MACE-MPA-0 (machine-learned potential) run on AlGaZnO₄ (space group R3m) finished: unit-cell volume (hexagonal axes) = 224.5 Å³, number of atoms in the cell = 21
r²SCAN run on Zr₅Sn₃ (space group P6₃/mcm) finished: unit-cell volume = 364.5 Å³, number of formula units Z = 2
PBEsol run on Ti₂NiAg (space group Fm3̄m) finished: unit-cell volume (Z = 4) = 239.4 Å³
rev-vdW-DF2 run on Ca₂Sn₄Se₅S (space group Cmmm) finished: unit-cell volume (24 atoms) = 658.8 Å³